| crystal | space group | system | theory | remark | result |
|---|---|---|---|---|---|
| rhombohedral Al4NP3 | #160 | (11-20) surface plane, film 3.7 angstroms in thickness | HISS | - | surface electron affinity (EA) 3.31 eV |
| CaSi2B2O8 | P-1 | (001) surface, ending in O over 2 O, from the bulk band edges | DFT-HSE06 | - | surface electron affinity (EA) 1.01 eV |
| tetragonal BiMgBaF | #129 | (101) surface plane, terminated by Ba over MgF, from the bulk band edges | r²SCAN+rVV10 | - | surface electron affinity (EA) 1.55 eV |
| WSe2 | - | 2D sheet | DFT (LDA) | - | electron affinity (EA) 3.89 eV |
| Ba8HfTi7O24 | I4mm | (110) surface, ending in half a plane of O over Ba4HfTi3O4, from the bulk band edges | DFT-HSE06 | - | surface electron affinity (EA) 3.66 eV |
| tetragonal PtS | #84 | (001) surface plane, terminated by half a plane of Pt over 2 S, from the bulk band edges | DFT-HSE06 | - | surface electron affinity (EA) 5.07 eV |
| triclinic NaBH3 | #2 | (110) surface plane, film 11.2 angstroms in thickness | r²SCAN+D3(BJ) | - | surface electron affinity (EA) 0.42 eV |
| monoclinic Na2ZnO4H4 | #14 | (010) surface plane, terminated by H over O, OH2, Na and OH, from the bulk band edges | DFT-HSE06 | - | surface electron affinity (EA) 1.51 eV |
| orthorhombic SiS2 | #72 | (100) surface plane, terminated by S over Si, from the bulk band edges | DFT-HSE06 | - | surface electron affinity (EA) 3.03 eV |
| rhombohedral Sr3NaSbO6 | #167 | (11-20) surface plane, terminated by 2 Sr over 2 O, from the bulk band edges | DFT-HSE06 | - | surface electron affinity (EA) 0.02 eV |
| monoclinic W2SrO6 | #12 | (010) surface plane, film 8.8 angstroms in thickness | v2-sregTM | - | surface electron affinity (EA) 4.15 eV |
| monoclinic W2S3Te | #8 | 2D sheet, 1 layer thick | r²SCAN+D3(BJ)-ATM+SOC | doubtful | surface electron affinity (EA) 4.38 eV |
| orthorhombic NiO4F2 | #29 | (110) surface plane, terminated by O over O and O, from the bulk band edges | r²SCAN+rVV10 | - | surface electron affinity (EA) 5.66 eV |
| MgZnS2 | P-4m2 | (100) surface, ending in ZnS over MgS, from the bulk band edges | DFT-HSE06 | - | surface electron affinity (EA) 3.48 eV |
| orthorhombic CdCu2GeSe4 | #31 | (110) surface plane, film 10.4 angstroms in thickness | DFT-HSE06 | - | surface electron affinity (EA) 3.74 eV |
| tetragonal SnZn2GeN4 | #82 | (001) surface plane, terminated by Zn (out of ZnSn) over 2 N, from the bulk band edges | DFT-r2SCAN | - | surface electron affinity (EA) 3.90 eV |
| tetragonal Sc4Cu3Ba3O12 | #140 | (100) surface plane, terminated by 2 O over Ba, from the bulk band edges | DFT-HSE06 | - | surface electron affinity (EA) 2.60 eV |
| orthorhombic IO2F | #19 | (101) surface plane, terminated by F over O, from the bulk band edges | DFT-HSE06 | - | surface electron affinity (EA) 4.08 eV |
| orthorhombic AlAuSe2 | #72 | (010) surface plane, terminated by Se over AuAl, from the bulk band edges | DFT-HSE06 | - | surface electron affinity (EA) 3.21 eV |
| tetragonal In2TeS2 | #109 | (110) surface plane, terminated by In over half a plane of S and Te, from the bulk band edges | r²SCAN+rVV10 | - | surface electron affinity (EA) 3.79 eV |
| monoclinic IrSiTe | #14 | (010) surface plane, film 6.3 angstroms in thickness | HSEsol | - | surface electron affinity (EA) 4.68 eV |
| KO3 | I4/mcm | (110) surface, ending in half a plane of K over O, from the bulk band edges | DFT-r2SCAN | - | surface electron affinity (EA) 2.61 eV |
| YHSe2 | - | neutral Se vacancy (VSe) (4-fold site) in a sheet, 32-atom host supercell | DFT-r2SCAN | doubtful | electron affinity (EA) 4.05 eV |
| CdZnS2 | I-42d | (110) surface, 7.9 Å film | DFT-HSE06 | - | surface electron affinity (EA) 3.63 eV |